1. NiIr2 [Immm]: r2SCAN cell volume 78.18 Å³, number of atoms in the cell 6, volume per atom 13.03 Å³